Calculated properties

At the r²SCAN level, Y₂InGa₂(210) surface [P4/mbm, #127] shows a work function of 4.14 eV.